Calculated properties

| formula | symmetry | functional | result | measured |
|---|---|---|---|---|
| wurtzite mercury telluride | - | PBEsol | shear modulus (Hill average) 13.64 GPa; Young's modulus (Hill average) 36.87 GPa; elastic constant C11 60.83 GPa; elastic constant C12 35.61 GPa; elastic constant C13 27.01 GPa; elastic constant C33 72.63 GPa | HgTe (F-43m): shear modulus 14.6 GPa (290 K, Hill average from single-crystal stiffnesses), Young's modulus 39.4 GPa (290 K, Hill average from single-crystal stiffnesses) |
| rhombohedral CaSrNCl | R-3m, No. 166 | PET-MAD-S 1.6 (machine-learned potential) | shear modulus (Hill average) 37.30 GPa; Young's modulus (Hill average) 91.29 GPa; energy relative to the P63mc structure -4.40 meV/atom; Poisson's ratio (Hill average) 0.224; longitudinal speed of sound in a polycrystal 5.478 km/s; transverse speed of sound in a polycrystal 3.268 km/s | - |